Within LDA, Ni3Au3InSn in Pmm2 is found to have a unit-cell volume (8 atoms) of 129.0 Å³ and a volume per atom of 16.13 Å³.
CdSO4 in Cmcm was studied in GGA-PBEsol, where its unit-cell volume (24 atoms) equals 316.5 Å³.
the tantalum titanium vanadium carbide Ta2TiVC4 in P2/m was studied in PET-OMat-S (machine-learned potential), where its unit-cell volume (8 atoms) equals 83.72 Å³.
Within r²SCAN, Ca5CAs2 in R-3m is found to have a unit-cell volume (hexagonal axes) of 574.6 Å³ and a number of formula units Z of 3.
Within r²SCAN, the palladium boride Pd2B in Pa-3 is found to have a unit-cell volume (Z = 4) of 147.2 Å³ and a volume per atom of 12.27 Å³.
Within r²SCAN, Zr2Cu2Cd in P4/mbm is found to have a unit-cell volume (10 atoms) of 178.5 Å³.
the Mg-La-Ni-Bi compound MgLaNi2Bi2 in P-3m1 was studied in GGA-PBEsol, where its unit-cell volume equals 125.8 Å³, its number of atoms in the cell equals 6 and its volume per atom equals 20.96 Å³.
Within vdW-DF-cx, SrPbZn2O2S2 in P3m1 is found to have a unit-cell volume (8 atoms) of 154.3 Å³ and a volume per atom of 19.29 Å³.
the thallium titanium fluoride Tl2TiF6 in P-3m1 was studied in GGA-PBEsol, where its unit-cell volume (9 atoms) equals 144.2 Å³.
Within r²SCAN, the titanium tungsten carbide TiW4C5 in P-6m2 is found to have a unit-cell volume of 205.6 Å³ and a number of formula units Z of 2.
C12H24MnN6O2S4 in P2_1/c was studied in rVV10, where its unit-cell volume equals 1019 Å³, its number of atoms in the cell equals 98 and its volume per atom equals 10.40 Å³.
the Ba-Sr-Ni-Pd compound Ba4Sr6NiPd in Pmmm was studied in GGA-PBEsol, where its unit-cell volume (Z = 1) equals 561.1 Å³.
the barium tin arsenide BaSn2As2 in P-3m1 was studied in r²SCAN, where its unit-cell volume (Z = 1) equals 159.4 Å³.
the iridium nickel silicide IrNiSi in Amm2 was studied in MACE-MPA-0 (machine-learned potential), where its unit-cell volume (18 atoms) equals 231.7 Å³.
Within r2SCAN+rVV10, NaBe2AlTe4 in Pc is found to have a unit-cell volume (16 atoms) of 440.0 Å³ and a volume per atom of 27.50 Å³.
pyrochlore-type Sc2Si2O7 was studied in r²SCAN, where its unit-cell volume (Z = 8) equals 800.8 Å³.
Within rSCAN, half-Heusler BiNiY is found to have a unit-cell volume (12 atoms) of 267.8 Å³.
the La-Pd-In compound LaPd8In2 in P-1 was studied in GGA-PBEsol (remark: doubtful: it relaxed to a cell whose proportions differ from the given one's by over 8%), where its unit-cell volume equals 183.9 Å³ and its number of formula units Z equals 1.
the rubidium tantalum nitride RbTaN2 in I-42d was studied in GGA-PBE, where its unit-cell volume (Z = 4) equals 323.0 Å³.
SiN2O7 in P1 was studied in r2SCAN+rVV10, where its unit-cell volume (Z = 8) equals 1013 Å³.
Within HSE, the W-Pt compound WPt3 in Pmmm is found to have a unit-cell volume (Z = 1) of 60.33 Å³.
Within r²SCAN, Ra3Nb2O2(PO4)4 in P-1 is found to have a unit-cell volume (27 atoms) of 424.7 Å³ and a volume per atom of 15.73 Å³.
Ba3SSe2 in P-3m1 was studied in MACE-MPA-0+D3(BJ) (machine-learned potential), where its unit-cell volume equals 209.4 Å³ and its number of formula units Z equals 1.
Within r²SCAN, the manganese iridium phosphide MnIrP in P-62m is found to have a unit-cell volume of 123.1 Å³, a number of atoms in the cell of 9 and a volume per atom of 13.68 Å³.